DFT results

According to r2SCAN, Y₂ScAlO (#123) (remark: metallic, and in good metals electrons carry most of the heat) has a bulk over shear modulus of 1.57, a longitudinal sound speed of 6.21 km/s, a transverse sound speed of 3.64 km/s, a mean sound speed of 4.04 km/s, a Debye temperature of 445 K and a minimum lattice thermal conductivity of 1.0 W/(m K).
At the r2SCAN+rVV10 level, C10H9ClO3 (P-1) shows a bulk modulus of 15 GPa.
According to r2SCAN, MoNi₂Rh (#62) has a bulk modulus of 266 GPa.
At the r2SCAN level, amorphous Si65Al27Y8 oxide (remark: a learned potential made the glass) shows a formation energy of -3.024 eV/atom.
According to r2SCAN+rVV10, a neutral Sb monovacancy in OsPt₃Sb₃As₃Te₂ (#4) (Sb-rich limit) has a formation energy of 3.73 eV.
At the r2SCAN level, La₂Pt₃Ga₅ (#72) shows a states at the Fermi level per eV per atom of its element (La 5d) of 0.69, a states at the Fermi level per eV per atom of its element (La 4f) of 0.091, a states at the Fermi level per eV per atom of its element (Pt 5d) of 0.35, a states at the Fermi level per eV per atom of its element (Ga 4s) of 0.039 and a states at the Fermi level per eV per atom of its element (Ga 4p) of 0.39.
According to r2SCAN, K3MoO4F (Pnma) has a mean Bader charge (K) of 0.88 e, a mean Bader charge (Mo) of 2.67 e, a mean Bader charge (O) of -1.11 e and a mean Bader charge (F) of -0.86 e.
According to r2SCAN, Ga2HfO5 (Cmcm) has an elongation of the equilibrium shape of 1.08, a flatness of the equilibrium shape of 1.16, a share of the equilibrium shape on its main form of face of 52 %, a mean surface energy of the equilibrium shape of 1.09 J/m², a formation energy of a 5 nm particle of -2.530 eV per atom and a sphericity of the equilibrium shape of 0.878.
At the HSE06 level, Mn7SiO12 (I41/acd) shows a computed least direct gap of 1.63 eV.
According to r2SCAN, K₃HgPb₄ (#59) has an electrons per atom (filled shells, K 3p) of 6.0, a band centre from the Fermi level (filled shells, K 3p) of -15.93 eV, an electrons per atom (filled shells, Hg 5d) of 9.9, a band centre from the Fermi level (filled shells, Hg 5d) of -7.84 eV, an electrons per atom (filled shells, Pb 6s) of 1.8 and a band centre from the Fermi level (filled shells, Pb 6s) of -8.72 eV.
At the r2SCAN+rVV10 level, Sr₄YS₅ (#87) shows a nearest neighbours (Y–S) of 2.80 Å and a nearest neighbours (Sr–S) of 2.94 Å.
At the HSE06 level, LaP₇ (#14) shows a computed band gap of 1.42 eV.
At the r2SCAN+rVV10 level, ScTeSe₄ (#12) shows a mean Bader charge (Sc) of 1.77 e, a mean Bader charge (Te) of 0.91 e and a mean Bader charge (Se) of -0.67 e.
At the r2SCAN level, Sc₂NbSi₂ (#127) shows a states at the Fermi level per eV per atom of its element (Sc 3d) of 0.36, a states at the Fermi level per eV per atom of its element (Nb 4d) of 0.67 and a states at the Fermi level per eV per atom of its element (Si 3p) of 0.10.
According to SCAN, TaTi₃C₂N₂ (#123) has a density of states within about 0.2 eV of the Fermi level of 0.345 states/eV per atom.
According to PBEsol, BaSrAg₂P₂ (#164) (under biaxial strain of -2.4% in the (0001) plane) has a lowest optical phonon at the zone centre (negative if imaginary) of 78.27 cm⁻¹.
According to r2SCAN, Mg₂RhAl₃ (#194) has a formation energy of -0.47 eV/atom.
At the r2SCAN level, BaAgSi₂ (#63) shows a unscreened plasma energy of free electrons of 3.55 eV, a least unscreened plasma energy over polarisations of 2.87 eV, a lowest plasmon of 11.87 eV, a sunlight absorbed by an opaque piece of 51 %, a daylight through a 10 nm film of 36 % and a width of hyperbolic range of 0.00 eV.
At the r2SCAN+rVV10 level, K6CoS4 (P63mc) shows a rms displacement along one axis at 0 K (K) of 0.064 Å, a rms displacement along one axis at 0 K (Co) of 0.048 Å and a rms displacement along one axis at 0 K (S) of 0.059 Å.
At the PBEsol level, Y3PdZn2 (P4/mmm) shows a formation energy of -0.54 eV/atom.
At the r2SCAN level, a neutral Mg vacancy in Mg4TiN4 (P-1) (site 2i at 0.25 0.74 0.5, Mg-rich) shows a unrelaxed formation energy of 6.47 eV and a change of net moment of 0.0 μB.
At the r2SCAN level, Ba₂CeTa₂N₆ (#139) shows a nearest neighbours (Ta–N) of 1.87 Å, a nearest neighbours (Ce–N) of 2.51 Å and a nearest neighbours (Ba–N) of 2.86 Å.
At the LDA level, Mo2SSe3 (P3m1) shows a computed smallest direct gap of 1.135 eV.
At the r2SCAN+rVV10 with HSE06 band edges level, a Sr monovacancy in Sr₂MgBiSb (#36) (4a site (0, 0.03, 0), most favorable growth conditions for the defect) shows a formation energy with Fermi level at valence band top (charge +2) of 2.59 eV, a formation energy with Fermi level at valence band top (charge 0) of 2.43 eV, a formation energy with Fermi level at valence band top (charge -1) of 2.45 eV and a formation energy with Fermi level at valence band top (charge -2) of 2.55 eV.
At the r2SCAN level, K(H₂SO₄)(HSO₄) (#14) shows a mean electron effective mass of 0.57 m_e.
At the r2SCAN level, Zn₂SiSe₄ (#121) (at 300 kelvin) shows a median free path (heat carriers) of 96 nm, a median speed (heat carriers) of 2.2 km/s and a median lifetime (heat carriers) of 40 ps.
According to the RPA on the volume (on r2SCAN's orbitals), Ag2TaSbO6 (Imma) has a volume by the RPA of 13.85 Å³ per atom.
According to r2SCAN, CaZn₅ (#62) has a states at the Fermi level of 0.36 per eV per atom.
According to r2SCAN, YMn₃Si₂ (#12) has a nearest neighbours (Si–Si) of 2.37 Å, a nearest neighbours (Mn–Si) of 2.42 Å and a nearest neighbours (Y–Si) of 2.97 Å.
According to r2SCAN+rVV10, Mg₂Sn₂AsP₃ (#5) has a gap slope with pressure of 84.4 meV/GPa, a computed gap slope with log volume of -5.22 eV, a computed least direct gap slope with log volume of -5.22 eV and a hydrostatic bulk modulus of 61.9 GPa.
At the r2SCAN level, Sr3Al4O9 (P-1) shows a mean phonon frequency (Sr) of 138 cm-1, a mean phonon frequency (Al) of 485 cm-1 and a mean phonon frequency (O) of 457 cm-1.
At the HSE06+D3(BJ) level, an I substitutional on Se in V₂Se (#129) (1/8 substitution) shows a density of states within about 0.4 eV of the Fermi level of 0.563 states/eV per atom.